First-principles data

At the r2SCAN+rVV10 level, C$_{24}$H$_{20}$Cd$_2$Cl$_2$N$_{12}$O$_2$ (No. 2) shows a B/G ratio of 1.81, a speed of longitudinal sound waves of 3.19 km s⁻¹, a transverse sound velocity of 1.80 km s⁻¹, a mean sound velocity v$_m$ of 2.00 km s⁻¹, a Debye temperature θ$_D$ of 266 K and a κ$_{ph}$,min of 0.75 W/(m K).
At the DFT-r2SCAN level, tilasite (CaMg(AsO$_4$)F) (at 300 kelvin) shows an intragranular κ$_{lat}$ along the a axis (grain size 100 nm) of 2.4 W/(m K), a b-axis κ$_{ph}$ within one 100 nm crystallite of 2.1 W/(m K) and a κ$_L$ along c in a single 100 nm grain of 2.0 W/(m K).
According to HSE06+D3, BePo (No. 216) has a computed smallest valence-to-conduction band separation at the same k-point of 2.87 eV, a computed band gap with SOC of 1.22 eV, a crystal density of 7.67 g/cm^3 and an E$_{compound}$ − E$_{competing}$ phases of -86 meV atom⁻¹. Experiment gives it a density of 7.3 g/cm³ (sphalerite).
According to DFT-HSE06, Ti$_3$ZnAl$_3$Si$_2$ (No. 189) (remark: doubtful: it includes the strain energy of another functional's geometry) has a ΔE$_f$ of -0.40 eV atom⁻¹.
According to DFT-r2SCAN, Sr$_2$MgS$_3$ (No. 62) has an average Bader volume of Sr of 19.2 Å3, an average Bader volume of Mg of 6.0 Å3 and an average Bader volume of S of 34.5 Å3.
According to DFT-r2SCAN, RhIrIn$_2$ (No. 225) has a ΔE$_f$ of -0.33 eV atom⁻¹.
At the DFT-PBEsol level, Mo4Ru3Al (P4/mmm) shows a bulk modulus B of 256 GPa.
At the r2SCAN+D3 level, InVO$_4$ (No. 63) shows a shear modulus of a randomly oriented polycrystal of 45.4 GPa, an E$_{iso}$ of 116 GPa, an isotropic Poisson's ratio of 0.280, a C$_{11}$ of 219 GPa, a C$_{12}$ of 69.4 GPa and a C$_{13}$ of 79.5 GPa.